Computed values

formula  symmetry  case  lab value  method  electronic specific-heat coefficient γ [mJ/(mol K²)]
Mg2CoSn  P63/mmc  (0001) surface, 8.6 Å film  -  PBEsol+DMFT  5.656
RuFe<sub>2</sub>Al<sub>3</sub>  P4/mmm  -  -  PBEsol+DMFT  30.186
ScRuZn2  I4/mmm  -  -  PBEsol+DMFT  3.644
hcp Co  -  -2.4% uniaxial deformation along [1-100]  unstrained Co (P63/mmc): Sommerfeld coefficient 4.73 mJ/(mol K²) (low-temperature specific heat)  PBEsol+DMFT  12.15